Simulation summary

According to r2SCAN+U, cubic Ba3Mn2Ta2O12 [Pn-3m] has a cell volume of 489.8 Å³, a number of atoms in the cell of 38 and a volume per atom of 12.89 Å³.

At the r2SCAN level, hexagonal YScPt4In2 [P-6m2] shows a cell volume of 155.4 Å³ and a number of atoms in the cell of 8.

At the r2SCAN level, hexagonal Cs4Na2AsP [P-6m2] shows a volume of the conventional unit cell (8 atoms) of 319.2 Å³.

At the PBEsol level, orthorhombic MgZnSnSe4 [Aem2] shows a cell volume (Z = 4) of 739.1 Å³ and a volume per atom of 26.40 Å³.